Computed values

Formula, Symmetry, Functional, Result
In5Ir2Sr, Immm, DFT-r2SCAN, interband imaginary permittivity ε″ at 0.5 eV 51; interband imaginary permittivity ε″ at 0.75 eV 43; interband imaginary permittivity ε″ at 1 eV 31; interband imaginary permittivity ε″ at 1.25 eV 27; interband imaginary permittivity ε″ at 1.5 eV 19; interband imaginary permittivity ε″ at 2 eV 19
Ca4GeP4, P42/nmc, DFT-r2SCAN, one-dimensional r.m.s. amplitude of vibration of calcium atoms at 0 K 0.054 Å; one-dimensional r.m.s. amplitude of vibration of germanium atoms at 0 K 0.041 Å; one-dimensional r.m.s. amplitude of vibration of phosphorus atoms at 0 K 0.053 Å
CuCeCaS4, P21/m, DFT-r2SCAN, density of states at the Fermi energy 0.38 per eV per atom
InGaSe3, C2/m, r2SCAN+rVV10, effective mass of electrons at an angle of 9° to [101] 0.23 m_0; electron mass transverse to that direction 0.14 m_0